DFT results

When ordered YSb$_{0.25}$As$_{0.75}$ [Cmmm] is calculated with r²SCAN+rVV10, the K$_{0}$ is 78 GPa. When Hf$_{3}$PdC [Cmcm] is calculated with DFT-r2SCAN, the K$_{0}$ is 166 GPa. We ran DFT-r2SCAN on CoGa$_{4}$ [R$\bar{3}$m] and found that its K$_{0}$ is 78 GPa. We ran DFT-r2SCAN on LaY$_{3}$ [P6$_{3}$/mmc] and found that its K$_{0}$ is 36 GPa. When EuGd2BeO5 [P21/c] is calculated with DFT-r2SCAN, the K$_{0}$ is 152 GPa. When Nb$_{3}$C$_{2}$N [P$\bar{3}$m1] is calculated with DFT-r2SCAN, the K$_{0}$ is 312 GPa. When MoGeSi [C2/m] is calculated with SevenNet-l3i5 (machine-learned potential), the K$_{0}$ is 193 GPa. We ran DFT-r2SCAN on La$_{2}$Gd$_{4}$O$_{9}$ [C2/m] and found that its K$_{0}$ is 139 GPa. We ran DFT-r2SCAN on Ru$_{63}$Ir [Fmm2] and found that its K$_{0}$ is 341 GPa. When CuMn$_{2}$AlO$_{6}$ [C2/m] is calculated with r²SCAN+U, the K$_{0}$ is 87 GPa. We ran DFT-r2SCAN on YbNiCu$_{4}$ [F$\bar{4}$3m] and found that its K$_{0}$ is 121 GPa. We ran DFT-r2SCAN on Ba$_{3}$AlF$_{9}$ [Pnma] and found that its K$_{0}$ is 55 GPa.